Calculated properties

crystal, theory, result
Au(111) [Fm-3m]/AlF3(01-12) [R-3c] stack, r2SCAN+rVV10, smallest cross-interface atomic separation 2.72 Å; potential step due to the interface dipole 0.103 eV
TaO2(100) [P42/mnm]/NbAs(001) [I41md] stack, r2SCAN+rVV10, smallest cross-interface atomic separation 2.09 Å
Pm-3m BaMoO3(100) on P42/mnm ZnSb2O6(100), r2SCAN+rVV10, smallest cross-interface atomic separation 1.71 Å; potential step due to the interface dipole -2.60 eV
VN(100) [Fm-3m]/BN(0001) [P63/mmc] stack, r2SCAN+rVV10, smallest cross-interface atomic separation 3.07 Å; potential step due to the interface dipole 0.416 eV
Sc2C(01-11) [P-3m1]/SnO2(100) [P42/mnm] stack, r2SCAN+rVV10, smallest cross-interface atomic separation 1.94 Å; potential step due to the interface dipole -2.53 eV
P-3m1 Sb2Te(0001) on P-3m1 CaMg2As2(0001), r2SCAN+rVV10, smallest cross-interface atomic separation 2.94 Å; potential step due to the interface dipole 0.48 eV
Zr2Ni(211) [I4/mcm]/Mg2Sn(110) [Fm-3m] stack, r2SCAN+rVV10, smallest cross-interface atomic separation 2.54 Å; potential step due to the interface dipole 0.00 eV
W2C(010) [Pbcn]/Ca3PN(110) [Pm-3m] stack, r2SCAN+rVV10, smallest cross-interface atomic separation 1.85 Å; potential step due to the interface dipole 3.90 eV
Pd2B(010) [Pnnm]/LaScO3(100) [Pnma] stack, r2SCAN+rVV10, smallest cross-interface atomic separation 1.37 Å; potential step due to the interface dipole 1.31 eV
"In(110) [I4/mmm]/BAs(100) [F-43m] stack, coincidence cell 4", r2SCAN+rVV10, smallest cross-interface atomic separation 2.38 Å; potential step due to the interface dipole -1.15 eV
"CoSi2(111) [Fm-3m]/ZnS(111)A [F-43m] stack, coincidence cell 2", r2SCAN+rVV10, smallest cross-interface atomic separation 2.43 Å; potential step due to the interface dipole 1.04 eV
"Au(111) [Fm-3m]/GdAlO3(100) [Pnma] stack, coincidence cell 3", r2SCAN+rVV10, smallest cross-interface atomic separation 2.27 Å; potential step due to the interface dipole 0.647 eV
YB12(110) [Fm-3m]/YF3(010) [Pnma] stack, r2SCAN+rVV10, smallest cross-interface atomic separation 2.34 Å; potential step due to the interface dipole -0.348 eV
"PtIn2(111) [Fm-3m]/ZnSe(111)A [F-43m] stack, coincidence cell 2", r2SCAN+rVV10, smallest cross-interface atomic separation 2.67 Å; potential step due to the interface dipole -0.171 eV
TbAs(100) [Fm-3m]/SrSe(100) [Fm-3m] stack, r2SCAN+rVV10, smallest cross-interface atomic separation 3.15 Å; potential step due to the interface dipole 0.53 eV
TiSi(001) [Pnma]/CaMg2Bi2(0001) [P-3m1] stack, r2SCAN+rVV10, smallest cross-interface atomic separation 2.63 Å; potential step due to the interface dipole 0.648 eV
MgAl2O4(100) [Fd-3m]/ZrO2(001) [P42/nmc] stack, r2SCAN+rVV10, smallest cross-interface atomic separation 1.81 Å
P41212 SiO2(001) on I-42d MgGeP2(100), r2SCAN+rVV10, smallest cross-interface atomic separation 1.61 Å; potential step due to the interface dipole 2.54 eV
Pm-3m CoAl(110) on P42/mcm AgTaF6(102), r2SCAN+rVV10, smallest cross-interface atomic separation 1.95 Å; potential step due to the interface dipole -0.74 eV
YB6(111) [Pm-3m]/Ag2SO4(001) [Fddd] stack, r2SCAN+rVV10, smallest cross-interface atomic separation 2.29 Å; potential step due to the interface dipole -0.232 eV
ScSe(100) [Fm-3m]/FeGa3(001) [P42/mnm] stack, r2SCAN+rVV10, smallest cross-interface atomic separation 2.47 Å; potential step due to the interface dipole -1.34 eV
I4/mmm In(110) on F-43m SiC(110), r2SCAN+rVV10, smallest cross-interface atomic separation 2.27 Å; potential step due to the interface dipole -0.97 eV
"P63/mmc Tb(0001) on P63mc AlN(0001)B, fit 2", r2SCAN+rVV10, smallest cross-interface atomic separation 2.30 Å
NdTe(100) [Fm-3m]/TaP(001) [I41md] stack, r2SCAN+rVV10, smallest cross-interface atomic separation 2.80 Å; contact potential V_c -1.40 eV
NbGa3(101) [I4/mmm]/Ca4As2O(001) [I4/mmm] stack, r2SCAN+rVV10, smallest cross-interface atomic separation 2.48 Å; potential step due to the interface dipole 1.72 eV
Mg(0001) [P63/mmc]/CaAl4O7(11-1) [C2/c] stack, r2SCAN+rVV10, smallest cross-interface atomic separation 1.97 Å
Im-3m V(110) on I-42d SiO2(110), r2SCAN+rVV10, smallest cross-interface atomic separation 1.98 Å
RuAl(110) [Pm-3m]/Y3GaO6(110) [Cmc21] stack, r2SCAN+rVV10, smallest cross-interface atomic separation 1.89 Å; potential step due to the interface dipole 1.81 eV
Ag(100) [Fm-3m]/KH(100) [Fm-3m] stack, r2SCAN+rVV10, smallest cross-interface atomic separation 1.99 Å; potential step due to the interface dipole 3.75 eV
SrRuO3(010) [Pnma]/SrTiO3(100) [Pm-3m] stack, r2SCAN+rVV10, smallest cross-interface atomic separation 1.98 Å; potential step due to the interface dipole 2.50 eV
Fm-3m NbC(100) on I4/mmm CsAuCl3(001), r2SCAN+rVV10, smallest cross-interface atomic separation 2.75 Å; potential step due to the interface dipole -0.38 eV
Ti5Si4(001) [P41212]/RuGe(100) [P213] stack, r2SCAN+rVV10, smallest cross-interface atomic separation 2.33 Å; potential step due to the interface dipole -0.647 eV